1. NaAlTeS (Cc, #9): hybrid DFT (HSE06) computed least direct gap 3.76 eV, computed band gap with spin-orbit coupling 3.57 eV, computed least direct gap with spin-orbit coupling 3.66 eV
2. RbPb2YCl8 (P2/m): r²SCAN+rVV10 energy above hull 81 meV/atom, cohesive energy 3.79 eV/atom, density 3.79 g/cm³, formation energy with spin-orbit coupling -1.913 eV/atom
3. Ti3Al(0001)/Bi2Te2Se(0001) interface: r²SCAN+rVV10 shortest distance across 2.67 Å, interface dipole 0.0366 eV
4. HfGeSe (P4/nmm): HSE06 + SOC undoped Seebeck coefficient (a, 300 K) 18 μV/K, undoped Seebeck coefficient (a, 600 K) 24 μV/K, undoped Seebeck coefficient (a, 900 K) 27 μV/K, undoped Seebeck coefficient (c, 900 K) -46 μV/K